Crystal & Symmetry & Case & Method & Néel temperature T_N from a fit to HSE06 energies of magnetic orderings [K] \\
\hline
MnIrO4 & I41md & transition: Néel & HSE06 fit to orders, Monte Carlo & 175 \\